Calculated properties

formula; space group; system; theory; remark; result
Se4Tl3V; I-43m; substitutional iron impurity at the vanadium site (Fe_V); r2SCAN+rVV10 with HSE06 band edges; further charges may be stable; "Franck-Condon shift d_FC for capture of an electron by a center of charge -1 0.36 eV; mean energy of the phonons coupled to electron capture by a center of charge -1 19 meV; 300 K emission peak width (FWHM) for capture of a CBM electron by the -1 charge state 0.33 eV"
Ca2NbN3; C2/c; N vacancy, site 8f at 0.14 0.44 0.06; r2SCAN with HSE06 band edges; further charges may be stable; "lattice reorganization energy λ (h⁺ capture, initial q = +1) 0.56 eV; average phonon energy for hole capture in charge state +1 54 meV; lower bound on the HR factor for hole capture at charge +1 10.3"
O4SnTi; I4_1md; substitutional niobium impurity at the titanium site (Nb_Ti); r2SCAN with HSE06 band edges; further charges may be stable; "lattice reorganization energy λ (h⁺ capture, initial q = 0) 0.73 eV; average phonon energy for hole capture in charge state 0 81 meV; lower bound on the HR factor for hole capture at charge 0 9.0; PL peak position for radiative hole capture by the 0 charge state 2.36 eV; luminescence band width at 300 K for capture of a hole by the defect with charge 0 0.60 eV"
Ag2CdSe2SiTe2; C2; vacancy on the silicon sublattice (V_Si); r2SCAN+rVV10 with HSE06 band edges; -; "lattice reorganization energy λ (h⁺ capture, initial q = -1) 0.37 eV; luminescence band width at 300 K for capture of a hole by the defect with charge -1 0.33 eV"